{"compound": "tetragonal SrCoB", "space_group": "P4/nmm, tetragonal", "method": "r²SCAN+rVV10", "average Bader volume of Sr [Å^3]": 25.5, "average Bader volume of Co [Å^3]": 12.1, "average Bader volume of B [Å^3]": 17.8}
{"compound": "germanium-III", "method": "G0W0 with spin-orbit coupling", "computed bandgap [eV]": 0.91}
{"compound": "tetragonal NiCu₄", "space_group": "I4/mmm, tetragonal", "method": "r2SCAN", "net magnetization [μ_B/atom]": 0.01}
{"compound": "cubic MoO (molybdenum monoxide)", "space_group": "Pm-3m, cubic", "system": "double counting: following, bands: r2scan, kelvin: 600", "method": "r²SCAN+DMFT at 600 K, paramagnetic", "band gap of the paramagnetic state from DMFT [eV]": 0.0, "DMFT long-time local moment along one axis in the paramagnetic state, maximum over sites [Bohr magnetons]": 0.49, "largest equal-time local moment along one axis in DMFT [Bohr magnetons]": 1.75}
{"compound": "rhombohedral TaNb₂Mn₉", "space_group": "R-3m, rhombohedral", "method": "r2SCAN", "magnitude of the Nb spin magnetic moment with spin-orbit coupling [Bohr magnetons]": 0.20}
{"compound": "Mg2Pt2In", "space_group": "C2/c", "method": "r2SCAN", "small-sphere absorption in water over the 400–700 nm range [μm²/μm³]": 18, "small-sphere absorption in water over the 700–1350 nm range [μm²/μm³]": 6.0}
{"compound": "monoclinic InIrO₄", "space_group": "P2₁/c, monoclinic", "method": "r2SCAN", "electric field gradient V_zz at In [×10²¹ V/m²]": 20.0, "asymmetry parameter of the electric field gradient at In": 0.30, "magnitude of the In quadrupole coupling constant [MHz]": 373, "highest In NQR frequency [MHz]": 61.7}
{"compound": "tetragonal Nb₅AlSn₂", "space_group": "I4/mcm, tetragonal", "method": "r2SCAN", "shear modulus μ [GPa]": 81.4, "Young's modulus [GPa]": 210, "ν": 0.29, "density ρ [g cm⁻³]": 8.19, "modulus of hydrostatic compression [GPa]": 166, "elastic anisotropy index Aᵁ": 0.25}
{"compound": "rhombohedral Sc₂VAl₃", "space_group": "R-3m, rhombohedral", "method": "r²SCAN with spin–orbit coupling", "orbital moment μ_L of V for spins parallel to the c axis [Bohr magnetons]": -0.023, "vanadium orbital moment m_orb for S ∥ a [Bohr magnetons]": -0.019}
{"compound": "cubic Ba₃MgO", "space_group": "Pm-3m, cubic", "method": "PBEsol", "electrical resistivity at 300 K [μΩ-cm]": 72.9}
{"compound": "orthorhombic HRhS₂", "space_group": "Pmn2₁, orthorhombic", "method": "PET-OMAD-S+D3(BJ) (machine-learned potential)", "average volume per atom [Å³ per atom]": 14.5}
{"compound": "tetragonal ScAg₃Zn₄", "space_group": "P4/mmm, tetragonal", "method": "r2SCAN", "unscreened intraband plasma energy [eV]": 5.15, "minimum unscreened ħω_p over polarizations [eV]": 4.90, "lowest plasmon energy [eV]": 11.87, "plasmonic figure of merit −ε′/ε″ at 633 nm": 0.28, "fraction of incident sunlight absorbed by an opaque specimen [%]": 36, "daylight transmittance of a 10 nm film [%]": 30}
{"compound": "orthorhombic ordered FeTe₀.₇₅Se₀.₂₅", "space_group": "Cmm2, orthorhombic", "method": "r²SCAN+rVV10", "NN Fe–Se separation [angstrom]": 2.43, "NN Fe–Te separation [angstrom]": 2.61}
{"compound": "orthorhombic La₂Au₅Al₃", "space_group": "Ibam, orthorhombic", "method": "r2SCAN", "formation energy [eV/atom]": -0.77}
{"compound": "X2-scandium oxyorthosilicate", "space_group": "C2/c, monoclinic", "method": "r2SCAN", "highest polar LO phonon frequency [cm-1]": 1051}
{"compound": "ordered Hf₀.₅Zr₀.₅O₂", "space_group": "P-1, triclinic", "system": "vacant oxygen site (Va_O), Wyckoff 2i, x = 0.43, y = 0.17, z = 0.34, growth conditions giving the defect its lowest formation energy", "method": "r²SCAN with HSE06 band edges", "remark": "further charges may be stable", "charge-state +2 formation energy (E_F at the VB maximum) [eV]": -6.30, "charge-state +1 formation energy (E_F at the VB maximum) [eV]": -2.82, "charge-state 0 formation energy (E_F at the VB maximum) [eV]": 1.22}
{"compound": "rhombohedral NaLiSn₂Br₆", "space_group": "R3, rhombohedral", "method": "PET-OMat-S (machine-learned potential)", "lowest zone-center optical phonon frequency (negative if imaginary) [cm-1]": 38.20}
{"compound": "orthorhombic LaIrO₃", "space_group": "Pnma, orthorhombic", "system": "at 600 kelvin", "method": "r2SCAN", "lattice contribution to the thermal conductivity [W/(m K)]": 3.3, "lattice thermal conductivity without isotope scattering [W/(m K)]": 3.3, "lattice thermal conductivity at a crystallite size of 100 nm [W/(m K)]": 2.7, "lattice thermal diffusivity α_L [mm²/s]": 1.1, "isochoric heat capacity per unit volume [MJ/(m³ K)]": 3.07, "heat-capacity-weighted phonon–phonon linewidth in per cent of frequency": 5.3}
{"compound": "monoclinic LiFe₂I₆", "space_group": "C2/c, monoclinic", "method": "r²SCAN+U+rVV10", "magnitude of the Fe spin magnetic moment with spin-orbit coupling [Bohr magnetons]": 3.69, "magnitude of the I spin magnetic moment with spin-orbit coupling [Bohr magnetons]": 0.10}
{"compound": "hexagonal Y₁₀Bi₃Te₃", "space_group": "P-62m, hexagonal", "method": "r²SCAN+rVV10", "net magnetization [μ_B/atom]": 0.00}
{"compound": "ScSbSe3", "space_group": "P21/m", "system": "Mg on Sc's site", "method": "DD-RSH-CAM", "(0/-) CTL above the VBM [eV]": 0.03, "(0/-) CTL below the CBM [eV]": 1.21}
{"compound": "antiperovskite tetramanganese nitride", "space_group": "Pm-3m, cubic", "system": "+1.5% [001] uniaxial strain, lateral dimensions fixed", "method": "r2SCAN", "lowest zone-center optical phonon frequency (negative if imaginary) [cm-1]": 188.3}
{"compound": "triclinic Mg₈Cd₇ZnTe₄Se₁₂", "space_group": "P1, triclinic", "method": "HSEsol", "net magnetization [μ_B/atom]": 0.00}
{"compound": "tetragonal BaSr₁₁Al₄O₁₆F₄", "space_group": "P422, tetragonal", "method": "r2SCAN", "ab-plane effective electron mass [m₀]": 0.43, "electron mass parallel to the c-axis [m₀]": 0.42}